GaNiPdSc [#186] | DFT-PBEsol | unit-cell volume 122.7 Å³ | number of formula units Z 2 | volume per atom 15.34 Å³
As3HfY2 [#164] | DFT (r2SCAN) | cell volume V (Z = 1) 136.3 Å³
CCr3Ge [#63] | DFT (r2SCAN) | unit-cell volume (20 atoms) 236.0 Å³ | volume per atom 11.80 Å³
α-Sn [#227] | GFN1-xTB (tight binding) | volume of the unit cell 275.5 Å³ | number of atoms in the cell 8
AsCa2O6Sc [#87] | DFT (r2SCAN) | unit-cell volume 224.2 Å³ | number of formula units Z 2
TiO2-II [Pbcn] | DFT (r2SCAN) | cell volume V 122.6 Å³ | number of formula units Z 4
Mo3TaW [#8] | EAM (force field) | conventional cell volume (Z = 2) 161.1 Å³
CaCsRbSe4Th [#10] | r2SCAN+rVV10 | volume of the conventional unit cell (Z = 1) 266.1 Å³ | volume per atom 33.26 Å³
STeZn2 [#156] | DFT-PBEsol | volume of the unit cell 187.4 Å³ | number of formula units Z 2 | volume per atom 23.43 Å³
Fe6O32Ti6Zn11 [#146] | r2SCAN+U | cell volume (hexagonal axes) 1798 Å³ | number of formula units Z 3
Co2IrV3 [#12] | vdW-DF3-opt2 | conventional cell volume (12 atoms) 146.3 Å³ | volume per atom 12.19 Å³
Li2BiNbO6 [R-3] | PET-OMAD-S (machine-learned potential) | conventional cell volume (hexagonal axes) 336.4 Å³ | number of formula units Z 3